Task: estimate the HSE06 + SOC result for positive charge carriers (holes) in monoclinic AgCuIn2Te2Se2 in C2.
Answer: peak relaxation-time-normalized power factor at 300 K 5.2 ×10¹⁰ W/(m K² s), peak relaxation-time-normalized power factor at 600 K 20 ×10¹⁰ W/(m K² s) and peak relaxation-time-normalized power factor at 900 K 38 ×10¹⁰ W/(m K² s)

Q: What does r2SCAN + SOC give for n-type carriers in monoclinic K2Cd2O3 in P21/c?
A: The peak relaxation-time-normalized power factor at 300 K is 2.0 ×10¹⁰ W/(m K² s), the peak relaxation-time-normalized power factor at 600 K is 5.5 ×10¹⁰ W/(m K² s) and the peak relaxation-time-normalized power factor at 900 K is 10 ×10¹⁰ W/(m K² s).

Q: What does r2SCAN + SOC give for n-type carriers in trigonal InSiS3 in P-31m?
A: The peak relaxation-time-normalized power factor at 300 K is 8.5 ×10¹⁰ W/(m K² s), the peak relaxation-time-normalized power factor at 600 K is 25 ×10¹⁰ W/(m K² s) and the peak relaxation-time-normalized power factor at 900 K is 42 ×10¹⁰ W/(m K² s).

Task: estimate the HSE06 + SOC result for n-type carriers in tetragonal ZrSnTe in P4/nmm.
Answer: peak relaxation-time-normalized power factor at 300 K 36 ×10¹⁰ W/(m K² s)

Q: What does HSE06 + SOC give for n-type carriers in orthorhombic ruthenium(III) bromide in Pmmn?
A: The peak relaxation-time-normalized power factor at 300 K is 13 ×10¹⁰ W/(m K² s), the peak relaxation-time-normalized power factor at 600 K is 24 ×10¹⁰ W/(m K² s) and the peak relaxation-time-normalized power factor at 900 K is 30 ×10¹⁰ W/(m K² s).

Task: estimate the HSE06 + SOC result for n-type carriers in monoclinic Ag2ZrTe3 in C2/m.
Answer: peak relaxation-time-normalized power factor at 300 K 11 ×10¹⁰ W/(m K² s), peak relaxation-time-normalized power factor at 600 K 18 ×10¹⁰ W/(m K² s) and peak relaxation-time-normalized power factor at 900 K 23 ×10¹⁰ W/(m K² s)

Task: estimate the HSE06 + SOC result for positive charge carriers (holes) in orthorhombic thallium lead iodide in Cmcm.
Answer: peak relaxation-time-normalized power factor at 300 K 9.5 ×10¹⁰ W/(m K² s), peak relaxation-time-normalized power factor at 600 K 17 ×10¹⁰ W/(m K² s) and peak relaxation-time-normalized power factor at 900 K 22 ×10¹⁰ W/(m K² s)

Task: estimate the r2SCAN + SOC result for positive charge carriers (holes) in cubic BiIrSe in P213 (remark: The undoped crystal's own electrons and holes change the coefficient by 10 μV/K or more up to 10¹⁸ per cm³ at 600 K and up to 10¹⁹ at 900 K, and the second set's often at heavier doping and lower temperature too. Those values hang on the gap, and on giving electrons and holes the same relaxation time. r2SCAN usually makes a gap too narrow. HSE06 gives these bands a gap of 1.00 eV).
Answer: peak relaxation-time-normalized power factor at 300 K 15 ×10¹⁰ W/(m K² s), peak relaxation-time-normalized power factor at 600 K 34 ×10¹⁰ W/(m K² s) and peak relaxation-time-normalized power factor at 900 K 46 ×10¹⁰ W/(m K² s)

Task: estimate the r2SCAN + SOC result for positive charge carriers (holes) in tetragonal AgCd2AlO4 in I-42m (remark: The undoped crystal's own electrons and holes change the coefficient by 10 μV/K or more up to 10¹⁸ per cm³ at 300 K, up to 10²⁰ at 600 K and up to 10²⁰ at 900 K, and the second set's often at heavier doping and lower temperature too. Those values, of which some even have their sign reversed, hang on the gap, and on giving electrons and holes the same relaxation time. r2SCAN usually makes a gap too narrow. HSE06 gives these bands a gap of 1.34 eV).
Answer: peak relaxation-time-normalized power factor at 300 K 25 ×10¹⁰ W/(m K² s), peak relaxation-time-normalized power factor at 600 K 40 ×10¹⁰ W/(m K² s) and peak relaxation-time-normalized power factor at 900 K 40 ×10¹⁰ W/(m K² s)

Task: estimate the HSE06 + SOC result for n-type carriers in orthorhombic KGaH2 in Cmcm.
Answer: peak relaxation-time-normalized power factor at 300 K 5.0 ×10¹⁰ W/(m K² s), peak relaxation-time-normalized power factor at 600 K 16 ×10¹⁰ W/(m K² s) and peak relaxation-time-normalized power factor at 900 K 33 ×10¹⁰ W/(m K² s)

Task: estimate the r2SCAN + SOC result for positive charge carriers (holes) in orthorhombic potassium monophosphide in P212121.
Answer: peak relaxation-time-normalized power factor at 300 K 8.5 ×10¹⁰ W/(m K² s), peak relaxation-time-normalized power factor at 600 K 23 ×10¹⁰ W/(m K² s) and peak relaxation-time-normalized power factor at 900 K 43 ×10¹⁰ W/(m K² s)

Task: estimate the r2SCAN + SOC result for n-type carriers in K2NiF4-type calcium orthogermanate in I4/mmm.
Answer: peak relaxation-time-normalized power factor at 300 K 2.8 ×10¹⁰ W/(m K² s), peak relaxation-time-normalized power factor at 600 K 7.9 ×10¹⁰ W/(m K² s) and peak relaxation-time-normalized power factor at 900 K 15 ×10¹⁰ W/(m K² s)